DFT results

Calculations on KNb₃O₈ (potassium triniobate) (space group #63) with r²SCAN yield an ω_max(Γ) without LO-TO splitting of 993 cm-1, a Raman efficiency of the most intense line between 700 and 1400 cm⁻¹ of 227.9 10⁻⁹ per cm and steradian, an integrated intensity of the strongest Raman peak between 700 and 1400 cm⁻¹ relative to the whole spectrum of 14 % and a Raman efficiency summed over all non-longitudinal modes between 700 and 1400 cm⁻¹ of 431.3 10⁻⁹ per cm and steradian.